HfPt₂Se₄Te₂ (Cm) / HSE06+D3(BJ) / calculated band gap 0.46 eV
Ag₅Al (P4/mmm), pressurized to 1.5 GPa / PET-MAD-S 1.6 (machine-learned potential) / wavenumber of the lowest-lying optical phonon at the Brillouin zone centre (negative if imaginary) 62.33 cm-1